Simulation summary

Task: estimate the HISS result for monoclinic PdKCsICl₃ (space group Pm).
Answer: cell volume V 254.3 Å³ and number of atoms in the cell 7

Q: What does r2SCAN+rVV10 give for alpha-TiNI (space group Pmmn)?
A: The volume of the unit cell is 124.9 Å³, the number of atoms in the cell is 6 and the volume per atom is 20.81 Å³.

Task: estimate the r2SCAN result for tetragonal Al₃Pt₁₂Mo (space group P4/mmm).
Answer: cell volume V 238.2 Å³ and number of formula units Z 1

Q: What does PET-OMat-S (machine-learned potential) give for cubic Ag2O (space group Pn-3m)?
A: The unit cell volume is 111.4 Å³ and the number of formula units Z is 2.

Q: What does SevenNet-0 (machine-learned potential) give for rhombohedral TiHfC (space group R3m)?
A: The cell volume V (hexagonal axes, 9 atoms) is 136.9 Å³.

Task: estimate the r2SCAN result for CrVO4-type GaPO₄.
Answer: unit cell volume 247.2 Å³ and number of atoms in the cell 24

Task: estimate the vdW-DF-cx result for monoclinic KSbTe₂ (space group C2/c).
Answer: volume of the conventional unit cell 611.5 Å³, number of atoms in the cell 16 and volume per atom 38.22 Å³

Q: What does PET-OMat-S (machine-learned potential) give for tetragonal Cd₅ScLu₄ (space group P4/mmm)?
A: The cell volume V (Z = 1) is 242.5 Å³.

Q: What does GFN1-xTB (tight binding) give for trigonal AlGa₂As₃ (space group P3m1)?
A: The unit cell volume is 139.3 Å³ and the number of atoms in the cell is 6.

Task: estimate the r2SCAN+rVV10 result for Rb2Bi2S3F2 (space group C2/m).
Answer: unit cell volume 445.3 Å³ and number of atoms in the cell 18

Q: What does PET-MAD-S 1.6 (machine-learned potential) give for monoclinic GeSn₂N₄ (space group Pm)?
A: The cell volume (Z = 2) is 211.5 Å³ and the volume per atom is 15.11 Å³.

Task: estimate the r2SCAN+U result for monoclinic NbSbO₄ (space group Cc).
Answer: conventional cell volume (24 atoms) 329.3 Å³

Q: What does HSE06 give for orthorhombic TaSrNO₂ (space group Ima2)?
A: The unit cell volume (20 atoms) is 260.9 Å³ and the volume per atom is 13.04 Å³.

Q: What does r2SCAN give for paraelectric TaLiO₃?
A: The conventional cell volume (hexagonal axes) is 319.2 Å³, the number of formula units Z is 6 and the volume per atom is 10.64 Å³.

Q: What does PBEsol give for CsYIn2I5Br (space group P1)?
A: The volume of the unit cell (Z = 1) is 454.9 Å³.

Task: estimate the r2SCAN+rVV10 result for trigonal WCrHS₄ (space group P3m1).
Answer: volume of the unit cell (Z = 1) 115.3 Å³

Q: What does r2SCAN give for tetragonal Zn₂Pd₉Ta (space group P4/mmm)?
A: The unit-cell volume (12 atoms) is 177.5 Å³.

Task: estimate the TM result for tetragonal PdRhLa₂B₂N₂ (space group P4̄m2).
Answer: cell volume (Z = 1) 112.3 Å³

Q: What does PBEsol give for tetragonal GaCu₂Ti (space group P4/mmm)?
A: The cell volume V (Z = 1) is 53.72 Å³.

Q: What does MACE-MPA-0 (machine-learned potential) give for Sn2GeTe3 (space group P-3m1)?
A: The cell volume V (Z = 1) is 184.3 Å³.

Task: estimate the r2SCAN result for tetragonal AuPtNb (space group I4mm).
Answer: volume of the conventional unit cell 499.5 Å³, number of formula units Z 10 and volume per atom 16.65 Å³

Q: What does r2SCAN+SOC give for MgTiAu4 (space group Cmmm)?
A: The unit cell volume is 202.7 Å³ and the number of atoms in the cell is 12.

Q: What does SOGGA give for monoclinic GaAlIn₂ScN₅ (space group Cm)?
A: The cell volume V is 263.4 Å³ and the number of atoms in the cell is 20.

Q: What does optB86b-vdW give for CrVO4-type InPO4 (space group Cmcm) (remark: doubtful: it relaxed to a cell whose proportions differ from the given one's by over 8%)?
A: The cell volume (24 atoms) is 277.2 Å³.